crystal & symmetry & functional & remark & result \\
\hline
K₃O₆PuSr₂ & C2/m, monoclinic & r2SCAN+U & - & magnetic moment per formula unit 3.0 μB \\
BPd & P6₃/mmc, hexagonal & r²SCAN & - & net magnetic moment 0.00 μB per formula unit \\
Ca₂K₃Te₆U & C2/m, monoclinic & r2SCAN+rVV10 & - & net moment 0.00 μB/formula unit \\
Mn4Fe2Pd2CoNi3 & I4mm & r²SCAN & another spin order may be lower & magnetic moment per formula unit 26.69 μB \\
BaSrCr4O8 & Immm & r²SCAN & - & magnetic moment 0.00 μB/formula unit \\
C₁₂H₁₁Cl₃CoN₆ & P1̄, triclinic & r2SCAN+D3(BJ) & another spin order may be lower & total spin moment 3.00 μB per formula unit \\
MoO₄Sn & I4₁md, tetragonal & r²SCAN & - & total magnetic moment 2.00 μB per formula unit \\
B₄Fe₃V & Pmmn, orthorhombic & r²SCAN & the magnetic order is undecided & magnetic moment 5.98 μB/formula unit \\